DFT results

* CrGeNi₁₄ (space group P4/mmm): r²SCAN energy above the hull (EAH) 31 meV atom⁻¹, cohesive energy 4.56 eV atom⁻¹, total density of states (TDOS) at E_F 1.06 per eV per atom, bare Sommerfeld coefficient 39.8 mJ/(mol K²), density ρ 9.08 g/cm3
* EuZn (space group Pm3̄m): r²SCAN energy above the hull (EAH) 0.0 meV atom⁻¹, cohesive energy 2.12 eV atom⁻¹, total density of states (TDOS) at E_F 0.72 per eV per atom, bare Sommerfeld coefficient 3.38 mJ/(mol K²), density ρ 7.02 g/cm3
* K3Ag2PbCl9 (space group P-3m1): r2SCAN+rVV10 energy above the hull (EAH) 58 meV atom⁻¹, cohesive energy 3.03 eV atom⁻¹, total density of states (TDOS) at E_F 0.34 per eV per atom, bare Sommerfeld coefficient 12.0 mJ/(mol K²), density ρ 3.40 g/cm3, SOC-corrected formation energy -1.411 eV atom⁻¹
* Ni5Cu2Sn (space group I4/mmm): r²SCAN energy above the hull (EAH) 47 meV atom⁻¹, cohesive energy 4.31 eV atom⁻¹, total density of states (TDOS) at E_F 0.78 per eV per atom, bare Sommerfeld coefficient 14.80 mJ/(mol K²), density ρ 9.53 g/cm3, SOC-corrected formation energy -0.021 eV atom⁻¹
* URuGa (space group P-62m): r²SCAN energy above the hull (EAH) 0.0 meV atom⁻¹, cohesive energy 5.32 eV atom⁻¹, total density of states (TDOS) at E_F 0.94 per eV per atom, bare Sommerfeld coefficient 6.69 mJ/(mol K²), density ρ 12.36 g/cm3, SOC-corrected formation energy -0.491 eV atom⁻¹; vs experimental value: Sommerfeld coefficient 51.9 mJ/(mol K²) (Fe2P type)
* Ir2HfAl (space group I4/mmm): r²SCAN energy above the hull (EAH) 0.0 meV atom⁻¹, cohesive energy 7.12 eV atom⁻¹, total density of states (TDOS) at E_F 0.18 per eV per atom, bare Sommerfeld coefficient 1.68 mJ/(mol K²), density ρ 15.75 g/cm3, SOC-corrected formation energy -1.053 eV atom⁻¹
* Cu₂Ni₆Pt (space group C2/m): r²SCAN energy above the hull (EAH) 60 meV atom⁻¹, cohesive energy 4.60 eV atom⁻¹, total density of states (TDOS) at E_F 0.99 per eV per atom, bare Sommerfeld coefficient 20.97 mJ/(mol K²), density ρ 10.99 g/cm3, SOC-corrected formation energy 0.001 eV atom⁻¹
* Cu₃Pd₃S₈ (space group R3̄m): r²SCAN energy above the hull (EAH) 54 meV atom⁻¹, cohesive energy 3.69 eV atom⁻¹, total density of states (TDOS) at E_F 0.42 per eV per atom, bare Sommerfeld coefficient 13.7 mJ/(mol K²), density ρ 5.26 g/cm3
* IrRh₃Si₄Th₂ (space group P4̄m2): r²SCAN energy above the hull (EAH) 12 meV atom⁻¹, cohesive energy 6.54 eV atom⁻¹, total density of states (TDOS) at E_F 0.54 per eV per atom, bare Sommerfeld coefficient 12.8 mJ/(mol K²), density ρ 10.39 g/cm3, SOC-corrected formation energy -1.137 eV atom⁻¹
* Ba3SrYb2Re2O12 (space group Cm): r²SCAN energy above the hull (EAH) 8 meV atom⁻¹, cohesive energy 5.90 eV atom⁻¹, total density of states (TDOS) at E_F 0.49 per eV per atom, bare Sommerfeld coefficient 23.2 mJ/(mol K²), density ρ 8.16 g/cm3, SOC-corrected formation energy -2.846 eV atom⁻¹
* cupric selenide (CuSe) (space group P6₃mc): r²SCAN energy above the hull (EAH) 30 meV atom⁻¹, cohesive energy 3.38 eV atom⁻¹, total density of states (TDOS) at E_F 0.73 per eV per atom, bare Sommerfeld coefficient 3.44 mJ/(mol K²), density ρ 5.89 g/cm3; vs experimental value: CuSe (P63/mmc): cohesive energy 603 kJ/mol (heats of formation); CuSe (klockmannite, P63/mmc): density 6.122 g/cm³ (298 K, X-ray density)
* BaPt₂Sb₂ (space group P4/nmm): r²SCAN energy above the hull (EAH) 8 meV atom⁻¹, cohesive energy 4.59 eV atom⁻¹, total density of states (TDOS) at E_F 0.55 per eV per atom, bare Sommerfeld coefficient 6.50 mJ/(mol K²), density ρ 10.52 g/cm3, SOC-corrected formation energy -0.860 eV atom⁻¹; vs experimental value: BaPt2Sb2 (monoclinic variant of CaBe2Ge2 type, C2/m): Sommerfeld coefficient 8.6 mJ/(mol K²) (polycrystal)